Crystal & Symmetry & Theory & Result \\
\hline
Pb3BiO4I & Cmcm & HSE06+D3 & unit cell volume (Z = 4) 733.0 Å³ \\
orthorhombic In5PAs2Sb2 & Imm2 & SevenNet-l3i5 (machine-learned potential) & unit cell volume 630.9 Å³; number of formula units Z 2; volume per atom 31.55 Å³ \\
orthorhombic BaCuSn2 & Cmcm & PBEsol & unit cell volume 421.1 Å³; number of atoms in the cell 16 \\
orthorhombic BaGa & Cmcm & PBEsol & unit cell volume (8 atoms) 263.0 Å³ \\
indium(III) phosphide (InP) & - & PBE & unit cell volume 212.8 Å³; number of formula units Z 4; volume per atom 26.61 Å³ \\
orthorhombic AuNbSbTe4 & Amm2 & r²SCAN+rVV10 & unit cell volume 806.7 Å³; number of atoms in the cell 28 \\
hexagonal Bi2Cr3O8 & P63mc & r²SCAN+U & unit cell volume (26 atoms) 358.0 Å³; volume per atom 13.77 Å³ \\
SrZnO2 & P3121 & PBEsol & unit cell volume 179.7 Å³; number of atoms in the cell 12 \\
orthorhombic MnNbBr6 & Pnnm & r²SCAN+U+rVV10 & unit cell volume 470.6 Å³; number of formula units Z 2 \\
monoclinic Nb4Mn5Ge3 & C2/m & r²SCAN & unit cell volume (24 atoms) 353.0 Å³ \\
trigonal CaMg2Sb2 & P-3m1 & r²SCAN & unit cell volume (Z = 1) 142.3 Å³ \\
monoclinic InGaAl2Se6 & Cm & MACE-MPA-0 (machine-learned potential) & unit cell volume 585.2 Å³; number of formula units Z 2 \\